{"formula": "CuPtY₂", "sg": "#123", "xc": "HSE06 hybrid DFT", "lowest ω_opt(Γ) (< 0 if imaginary) [cm^-1]": 38.15}
{"formula": "film of MgAl₂O₄ (110) on α-W (110)", "xc": "r2SCAN+rVV10", "remark": "an idealized interface; this method failed its lab check", "frozen-ion inverse interfacial capacitance [m²/F]": -1.1, "EOT increase with ions held fixed [Å]": -0.4}